* intermetallic ScGa₃Al₂ (space group Cmmm): DFT-r2SCAN energy above the hull (EAH) 80 meV per atom, cohesive energy Ec 3.55 eV/atom, N(EF) 0.31 per eV per atom, unenhanced Sommerfeld coefficient γ 4.32 mJ/(mol K²), density 5.07 g cm⁻³
* strontium palladium bromide Sr₂PdBr (space group P2₁/m): r²SCAN+rVV10 energy above the hull (EAH) 18 meV per atom, cohesive energy Ec 3.67 eV/atom, N(EF) 0.39 per eV per atom, unenhanced Sommerfeld coefficient γ 3.68 mJ/(mol K²), density 4.95 g cm⁻³